Task: estimate the r2SCAN meta-GGA result for Zr2RuAu in P4/mmm.
Answer: C_abs/V of a small sphere in water (400–700 nm) 16 μm²/μm³ and C_abs/V of a small sphere in water (700–1350 nm) 5.2 μm²/μm³

Q: What does r2SCAN meta-GGA give for Sc3InO in Pm-3m?
A: The C_abs/V of a small sphere in water (400–700 nm) is 17 μm²/μm³ and the C_abs/V of a small sphere in water (700–1350 nm) is 4.2 μm²/μm³.

Task: estimate the r2SCAN+rVV10 result for half-Heusler CaAuBi.
Answer: C_abs/V of a small sphere in water (400–700 nm) 12 μm²/μm³ and C_abs/V of a small sphere in water (700–1350 nm) 3.8 μm²/μm³

Q: What does r2SCAN meta-GGA give for Cu2 Mg2 Y1 in #11?
A: The C_abs/V of a small sphere in water (400–700 nm) is 23 μm²/μm³ and the C_abs/V of a small sphere in water (700–1350 nm) is 5.5 μm²/μm³.

Task: estimate the r2SCAN meta-GGA result for Ba2PdCu3 in Fmmm.
Answer: C_abs/V of a small sphere in water (400–700 nm) 20 μm²/μm³ and C_abs/V of a small sphere in water (700–1350 nm) 7.8 μm²/μm³

Q: What does r2SCAN meta-GGA give for Cr1 Mo1 W4 in #123?
A: The C_abs/V of a small sphere in water (400–700 nm) is 9.8 μm²/μm³ and the C_abs/V of a small sphere in water (700–1350 nm) is 4.7 μm²/μm³.

Task: estimate the r2SCAN meta-GGA result for CaAu4In in Cmmm.
Answer: C_abs/V of a small sphere in water (400–700 nm) 22 μm²/μm³ and C_abs/V of a small sphere in water (700–1350 nm) 3.8 μm²/μm³

Q: What does r2SCAN meta-GGA give for Cu1 In1 Mg2 in #38?
A: The C_abs/V of a small sphere in water (400–700 nm) is 9.6 μm²/μm³ and the C_abs/V of a small sphere in water (700–1350 nm) is 3.0 μm²/μm³.

Task: estimate the r2SCAN meta-GGA result for Zr3Ir2Zn in Pmma.
Answer: C_abs/V of a small sphere in water (400–700 nm) 13 μm²/μm³ and C_abs/V of a small sphere in water (700–1350 nm) 3.4 μm²/μm³

Q: What does r2SCAN meta-GGA give for Cu1 Mg1 Rh1 Y1 in #216?
A: The C_abs/V of a small sphere in water (400–700 nm) is 27 μm²/μm³ and the C_abs/V of a small sphere in water (700–1350 nm) is 5.6 μm²/μm³.

Q: What does r2SCAN meta-GGA give for Mo2AlB2 in P4/mbm?
A: The C_abs/V of a small sphere in water (400–700 nm) is 6.7 μm²/μm³ and the C_abs/V of a small sphere in water (700–1350 nm) is 5.0 μm²/μm³.

Task: estimate the r2SCAN meta-GGA result for Al2 Ga5 Mg2 in #2.
Answer: C_abs/V of a small sphere in water (400–700 nm) 6.2 μm²/μm³ and C_abs/V of a small sphere in water (700–1350 nm) 1.8 μm²/μm³